We ran HISS on CuInSiTe4 (space group I-4) and found that its band gap calculated with HISS is 1.98 eV and its offset of the lowest direct gap above the band gap calculated with HISS is 0.22 eV.

We ran HISS on Ag2CuAsS4 (space group I-4) and found that its band gap calculated with HISS is 1.84 eV and its offset of the lowest direct gap above the band gap calculated with HISS is 0.00 eV.